DFT results

Crystal; Space group; System; experiment; Functional; Electronic heat capacity coefficient γ [mJ/(mol K²)]
TiRu; P4/nmm; -; -; PBEsol+DMFT; 3.904
Cr2GaC MAX phase; -; -; Sommerfeld coefficient = 20.248 mJ/(mol K²) (Cr2AlC type, specific heat); PBEsol+DMFT; 10.816
TiCu4; I4/m; -; -; PBEsol+DMFT; 7.045
Ag2CoSn; P63/mmc; on the lattice of Mg2CoSn; -; PBEsol+DMFT; 18.644
RhCo5; P-62m; -; -; PBEsol+DMFT; 81.12
tetragonal Y-Pd-Ga compound Y3Pd2Ga; P4/mmm, tetragonal; -; -; PBEsol+DMFT; 8.340
HfCo2P2; P-3m1; -; -; PBEsol+DMFT; 13.030
cubic Sc-Ni compound ScNi; Pm-3m, cubic; -; -; PBEsol+DMFT; 3.458